Calculated properties

Task: estimate the r2SCAN result for olivine-type GaYCaO4.
Answer: √⟨u²⟩ per Cartesian component for Ca at 0 K 0.046 angstrom, √⟨u²⟩ per Cartesian component for Y at 0 K 0.035 angstrom, √⟨u²⟩ per Cartesian component for Ga at 0 K 0.037 angstrom and √⟨u²⟩ per Cartesian component for O at 0 K 0.055 angstrom

Q: What does r2SCAN give for SnCrAgSe2S2 (space group Imm2)?
A: The √⟨u²⟩ per Cartesian component for Ag at 0 K is 0.048 angstrom, the √⟨u²⟩ per Cartesian component for Cr at 0 K is 0.043 angstrom, the √⟨u²⟩ per Cartesian component for Sn at 0 K is 0.038 angstrom, the √⟨u²⟩ per Cartesian component for Se at 0 K is 0.041 angstrom and the √⟨u²⟩ per Cartesian component for S at 0 K is 0.050 angstrom.